Compound, Space group, Theory, Result
BaTaO3, "P6_3/mmc, hexagonal", PBE, conventional cell volume (20 atoms) 297.4 Å³; volume per atom 14.87 Å³
Cr3Ir, "Pm-3n, cubic", revPBE+D3, unit cell volume (Z = 2) 97.68 Å³
Mn2InO5, "Cmcm, orthorhombic", r²SCAN+U, unit cell volume 383.4 Å³; number of formula units Z 4
rutile-type RhO2, -, MACE-MPA-0 (machine-learned potential), cell volume 65.55 Å³; number of atoms in the cell 6
Ti2Pt4Cu3, "C2/m, monoclinic", r2SCAN, unit cell volume 252.0 Å³; number of formula units Z 2
spinel CdIn2O4, Fd-3m, r2SCAN, unit-cell volume (56 atoms) 785.2 Å³
Li2SnF6, "P-31m, trigonal", r²SCAN+D3(BJ)-ATM, unit cell volume (Z = 1) 94.61 Å³
LiZnSi, P-6m2, r2SCAN, cell volume V (Z = 3) 136.8 Å³
In4FeRu3Ga4, "Imm2, orthorhombic", PBEsol, unit cell volume (24 atoms) 390.1 Å³
YRe2, P63/mmc, PBE, cell volume V 224.5 Å³; number of atoms in the cell 12
TaRu2Co, "P4/mmm, tetragonal", rSCAN, unit cell volume 54.56 Å³; number of formula units Z 1
ZrCo2NiB2, Cmmm, r2SCAN, unit-cell volume (Z = 2) 122.8 Å³; volume per atom 10.23 Å³
GaAlSbBi, P3m1, WC, unit cell volume 120.9 Å³; number of atoms in the cell 4; volume per atom 30.23 Å³
Na2LiRhCl6, R3, r²SCAN+rVV10+SOC, cell volume (hexagonal axes) 683.2 Å³; number of atoms in the cell 30; volume per atom 22.77 Å³
ZnSnCl6, "R-3, rhombohedral", HSE06, unit-cell volume (hexagonal axes) 566.4 Å³; number of atoms in the cell 24; volume per atom 23.60 Å³
Ti3Ni4, "I4/mmm, tetragonal", HSE06, unit-cell volume (14 atoms) 181.4 Å³
Ca2Bi2Te3SeBr2, "Cm, monoclinic", r2SCAN, unit cell volume 709.8 Å³; number of atoms in the cell 20; volume per atom 35.49 Å³
LiSn2As3, "Cc, monoclinic", r2SCAN, volume of the conventional unit cell 646.6 Å³; number of formula units Z 4
alpha-Sc, -, PBEsol, unit cell volume 47.24 Å³; number of atoms in the cell 2
Y5InN6, "C2/m, monoclinic", PET-OMat-S (machine-learned potential), conventional cell volume 347.5 Å³; number of formula units Z 2
VOCl, "Pmmn, orthorhombic", PBEsol, conventional cell volume (6 atoms) 96.48 Å³
Sc3InN4, "Cmmm, orthorhombic", PET-MAD-S 1.6 (machine-learned potential), volume of the conventional unit cell 186.5 Å³; number of formula units Z 2; volume per atom 11.65 Å³
Al2B, "P-3m1, trigonal", LDA, unit-cell volume (6 atoms) 74.38 Å³; volume per atom 12.40 Å³
YSiI, "P-3m1, trigonal", PBE, unit cell volume (6 atoms) 181.7 Å³
YCuIn, "P-62m, hexagonal", r2SCAN, unit cell volume (9 atoms) 188.3 Å³; volume per atom 20.92 Å³
SrBiO2I, "Cmcm, orthorhombic", r2SCAN, cell volume 466.4 Å³; number of formula units Z 4; volume per atom 23.32 Å³
Au2Ag5PdIn2, "Pm, monoclinic", SevenNet-l3i5 (machine-learned potential), conventional cell volume (Z = 1) 188.9 Å³
Au4InPd7, "P-43m, cubic", PBEsol, volume of the conventional unit cell 226.7 Å³; number of atoms in the cell 12; volume per atom 18.89 Å³
Pt4GeSi3, "Cmc2_1, orthorhombic", PBEsol, unit cell volume (32 atoms) 488.9 Å³; volume per atom 15.28 Å³
orthorhombic CsPbBr3, -, r2SCAN, cell volume V 769.4 Å³; number of formula units Z 4; volume per atom 38.47 Å³
PbHCl, "P6_3/mmc, hexagonal", RPBE, conventional cell volume 129.0 Å³; number of atoms in the cell 6
Hf6SnSiO16, C2/m, SevenNet-0 (machine-learned potential), volume of the conventional unit cell (48 atoms) 581.3 Å³